Crystal	Space group	Functional	Spin splitting between the valence band edges [eV]	Conduction band edge splitting ΔE_c between spin channels [eV]
MgFeBr4	C2/m	r2SCAN+U+rVV10	0.04	1.77
Tl2Pb3PaSe6	C2/m	r2SCAN+rVV10	0.86	0.09
Mn2FeAlO6	P1	r2SCAN+U	1.44	2.32
Ag6InF12	R-3	r2SCAN meta-GGA	0.38	1.90
K3NpO2F5	I41/amd	r2SCAN+U	0.69	0.29
BaCa2VF8	P2/m	r2SCAN+U	4.68	0.13
V3OF11	P-1	r2SCAN+U+rVV10	0.15	0.09
ZnZr2F11	C2/c	r2SCAN meta-GGA	0.01	5.22
C7H4EuO5P	Pna21	r2SCAN+rVV10	0.00	3.41
C5H9Cl5MoNO2	P21	r2SCAN+rVV10	1.33	0.29
weberite Na2NiCrF7	-	r2SCAN+U	0.13	0.91
CsNaNpF6	P-31c	r2SCAN+U	2.66	0.25
Sr6Bi2P	P21/c	r2SCAN+rVV10	0.28	0.07
Ba3VO6	Cmc21	r2SCAN meta-GGA	0.46	2.74
CsCuCo2Cl8	R-3	r2SCAN+U+rVV10	0.13	2.93
Sc2CrSbO8	Cmmm	r2SCAN+U	0.11	1.24